Simulation summary

C12H14Br2CuN2 [P2_1/c] by r²SCAN+rVV10 => E above hull 189 meV/atom, atomization energy per atom 4.68 eV per atom, crystal density 2.08 g/cm^3
C14H16N14Zn [C2/m] by r²SCAN+rVV10 => E above hull 251 meV/atom, atomization energy per atom 4.72 eV per atom, crystal density 1.57 g/cm^3
FrZnH3 [P2_1/c] by r2SCAN meta-GGA => E above hull 0.0 meV/atom, crystal density 4.59 g/cm^3, E_form (SOC) -0.216 eV per atom
SrCa2MoO6 [P2_1/c] by r2SCAN meta-GGA => E above hull 84 meV/atom, atomization energy per atom 5.73 eV per atom, crystal density 4.38 g/cm^3
BaSr3Cu8(BO3)8 [P222] by r²SCAN+U => E above hull 24 meV/atom, crystal density 4.13 g/cm^3
Tl2PtBrCl5 [I4mm] by r²SCAN+rVV10 => E above hull 3 meV/atom, atomization energy per atom 3.08 eV per atom, crystal density 6.11 g/cm^3, E_form (SOC) -0.942 eV per atom
Fr2PbS2 [P2_1/c] by r²SCAN+rVV10 => E above hull 0.0 meV/atom, crystal density 6.06 g/cm^3, E_form (SOC) -1.006 eV per atom
Li2Mn(CO3)(SO4) [P2_1/m] by r²SCAN+U => E above hull 79 meV/atom, crystal density 2.65 g/cm^3